Computed values

| crystal | symmetry | system | method | theoretical band gap [eV] | experimental value |
|---|---|---|---|---|---|
| Zn2AuInO4 | No. 166 | - | HSE06 | 1.19 | - |
| LiAcNp2N4 | No. 63 | - | r2SCAN | 0.00 | - |
| Ca2Ni3Ga5 | No. 72 | - | r2SCAN | 0.00 | - |
| Na4RhPu3S8 | No. 166 | - | HSE06 | 1.24 | - |
| C15H12N4S | No. 2 | - | HSE06 | 3.30 | - |
| Fe2GeO4 | Fd-3m | on the r2SCAN+U structure | HSE06 | 2.14 | optical gap = 2.3 eV (spinel, single crystal, approximate, optical absorption edge) |
| CdZn2S3 | R3m | (11-20) surface, 5.8 Å film | HSE06 | 3.35 | - |
| CeV2O6(IO3) | Pbcm | - | r2SCAN | 0.19 | - |
| C16H11BrO | No. 14 | at 1 GPa | rVV10 | 1.74 | - |
| Hf3SnO8 | I-42m | - | SCAN0 | 6.72 | - |
| La2CP | No. 1 | - | r2SCAN | 0.00 | - |
| Rb2SrNpTe4 | No. 10 | - | HSE06 | 1.07 | - |